Calculated properties

crystal; space group; case; theory; result
M'-type lutetium tantalate; -; at 300 K; r2SCAN meta-GGA; "lattice thermal conductivity κL 4.8 W/mK; lattice thermal conductivity κl in the absence of isotopic disorder 4.8 W/mK; lattice thermal conductivity at a grain size of 100 nm 3.7 W/mK; phonon thermal diffusivity Dph 1.8 mm²/s; isochoric heat capacity Cv 2.65 MJ/(m³ K); mode-heat-capacity-weighted average anharmonic linewidth as a percentage of frequency 2.3"
NpAgRbCl6; P-31c; -; r²SCAN+U; "magnitude of the Np spin magnetic moment with spin-orbit coupling 2.74 Bohr magnetons; net spin magnetisation including spin-orbit coupling 2.87 μB per formula unit"
Fm-3m NiO(100) on Fm-3m LiF(100); -; -; r²SCAN+rVV10; "interface separation energy 1.33 J m⁻²; shortest nearest-neighbor distance across the interface 2.09 Å; interface dipole Δ 0.549 eV"
lithium tetrahydroborate phase III; -; -; r²SCAN shifted to the HSE06 gap; "n∞ 1.57; high-frequency relative permittivity 2.47; real refractive index (589 nm) 1.59; long-wavelength refractive-index anisotropy 0.003; optical birefringence at 589 nm 0.003; V-number 48"